strontium lanthanum palladium phosphide (SrLaPd2P2) (space group P63/mmc) by DFT (r2SCAN) => orbital-resolved DOS at E_F for Sr 4d (eV⁻¹ per Sr atom) 0.098, orbital-resolved DOS at E_F for La 5d (eV⁻¹ per La atom) 0.20, orbital-resolved DOS at E_F for La 4f (eV⁻¹ per La atom) 0.040, orbital-resolved DOS at E_F for Pd 4d (eV⁻¹ per Pd atom) 0.18, orbital-resolved DOS at E_F for P 3p (eV⁻¹ per P atom) 0.25
In-Sn compound In6Sn (space group R-3) by DFT (r2SCAN) => orbital-resolved DOS at E_F for In 5s (eV⁻¹ per In atom) 0.11, orbital-resolved DOS at E_F for In 5p (eV⁻¹ per In atom) 0.30, orbital-resolved DOS at E_F for Sn 5s (eV⁻¹ per Sn atom) 0.073, orbital-resolved DOS at E_F for Sn 5p (eV⁻¹ per Sn atom) 0.42